First-principles data

crystal, space group, system, theory, maximum first-shell Te–neighbour separation r_max [Å], avg. transverse strain ε_T [%]
Zr2Se3Te, "C2/m, no. 12", +0.5% strain applied along the [010] axis, HSE06+D3, 2.905, -0.091